| formula | symmetry | theory | remark | result |
|---|---|---|---|---|
| BiTiSbO6 | P312, no. 149 | DFT-r2SCAN | signs depend on the cell's orientation | piezoelectric coefficient d14 -12.1 pC/N; piezoelectric coefficient d22 4.5 pC/N |
| ZnBe3Se4 | P-43m, no. 215 | DFT-r2SCAN | signs depend on the cell's orientation | piezoelectric coefficient d14 -3.0 pC/N |
| Mn(IO3)2 | P21 | r²SCAN and HSE06 | signs depend on the cell's orientation | piezoelectric coefficient d14 3.1 pC/N; piezoelectric coefficient d16 38.4 pC/N; piezoelectric coefficient d21 -2.8 pC/N; piezoelectric coefficient d22 47.7 pC/N; piezoelectric coefficient d23 -5.3 pC/N; piezoelectric coefficient d25 2.0 pC/N |
| Sr2MnHfS5 | Cmc2_1, no. 36 | r²SCAN and PBEsol+U | signs depend on the cell's orientation | piezoelectric coefficient d15 9.6 pC/N; piezoelectric coefficient d24 3.9 pC/N; piezoelectric coefficient d31 -2.0 pC/N; piezoelectric coefficient d32 -3.6 pC/N; piezoelectric coefficient d33 23.6 pC/N |